PBEsol gives LaMoN$_{3}$ [Ama2] (same cell size and shape as YMoN$_{3}$) a median energy of the optical transitions of 4.732 eV.